Calculated properties

Crystal & Space group & Method & Remark & Magnetic moment per formula unit [μB] \\
\hline
HgZn$_{15}$Si$_8$O$_{32}$ & P1 & r2SCANh & - & 0.00 \\
nickel iridium oxide Ni$_3$IrO$_5$ & C2/c & r2SCAN+U & the magnetic order is undecided & 1.00 \\